Calculated properties

- Tl2MnF4 (space group I4/mmm): HSE06 calculated band gap 3.50 eV
- MnPS (space group P2₁/c): HSE06 calculated band gap 0.72 eV
- Au₃Pd₂ (space group I4/mmm): PBEsol calculated band gap 0.00 eV
- MgGe2VO6 (space group R-3): r2SCAN+U calculated band gap 1.73 eV
- LaICl₂ (space group P2₁/m): r2SCAN+rVV10 calculated band gap 3.14 eV
- Sr₅OS₄ (space group I4): HSE06 calculated band gap 3.65 eV
- Pb₂HfZrO₆ (space group P1), at a pressure of 6 GPa: HSE06 calculated band gap 3.58 eV
- TiSnS₂ (space group P3m1): HSE06 calculated band gap 0.00 eV
- Pb5Zr4TiO15 (space group P1): HSE06 calculated band gap 3.92 eV
- Sr₃(BO₃)₂ (space group R-3c): HSE06 calculated band gap 6.41 eV
- Cs₂In₃I₂Br₃ (space group C2/m): DD-RSH-CAM calculated band gap 3.57 eV
- CsBeBrCl₂ (space group Cc), uniaxial [100] strain of -2.4%: r2SCANh calculated band gap 6.52 eV
- Cd₄Zn₂STe₅ (space group P3m1): HSE06 calculated band gap 1.04 eV
- HfSe5 (space group Cmcm): LDA calculated band gap 0.00 eV
- TlCdFBr₂ (space group P2₁/m), under biaxial strain of -1% in the (001) plane: r2SCAN+rVV10 calculated band gap 3.66 eV
- CsLiNpCl₆ (space group P-31c): HSE06 calculated band gap 3.75 eV
- Cd₅SnS₅Se (space group Cm): GLLB-SC calculated band gap 2.18 eV
- RbTlNbBr₆ (space group C2/c): HSE06 calculated band gap 1.34 eV
- CaMgTi4O8 (space group Amm2): HISS (remark: doubtful) calculated band gap 1.46 eV
- CrHfNbO₆ (space group P4₂nm): HSE06 calculated band gap 3.68 eV
- BaSr₂W₂O₉ (space group R3m): M06-SX calculated band gap 4.65 eV
- NiInPaS3 (space group Cmcm): HSE06 calculated band gap 1.21 eV
- AlB2P2As (space group Imm2), +1% biaxial strain in the (100) plane: LC-ωPBE calculated band gap 5.56 eV
- C₁₀H₁₈CuN₄O₁₄P₄ (space group P-1): HSE06 calculated band gap 3.91 eV
- ZnSc₄N₂S (space group P-6m2): HSE06 calculated band gap 0.00 eV
- Ir₂As₂TeSe (space group P2₁): HSE06 calculated band gap 1.70 eV
- RbTl₃I₄ (space group Cmmm): HSE06 calculated band gap 2.93 eV
- ScBrI₂ (space group P2₁/m): HSE06 calculated band gap 2.66 eV
- Pt3Zn2 (space group P4/mmm): r2SCAN calculated band gap 0.00 eV
- Nb₅W₄Al (space group P4/mmm): r2SCAN+SOC calculated band gap 0.00 eV
- Rb₃CaMn₂Br₉ (space group P-3m1): HSE06 calculated band gap 4.86 eV
- Ca₆Zn₂Al (space group Immm): r2SCAN calculated band gap 0.00 eV